Pr5NiPb3 [P63/mcm, No. 193]; r²SCAN; number of electrons in occupied 5d states per Pr atom 2.1; occupied Pr 5d band centre relative to EF -1.68 eV; number of electrons in occupied 3d states per Ni atom 8.9; occupied Ni 3d band centre relative to EF -1.85 eV; number of electrons in occupied 6s states per Pb atom 1.5; occupied Pb 6s band centre relative to EF -8.46 eV
C20H25NO5 [P1, No. 1]; r2SCAN+rVV10; number of electrons in occupied 2p states per N atom 3.4; band center ε_2p − E_VBM of occupied N states -3.65 eV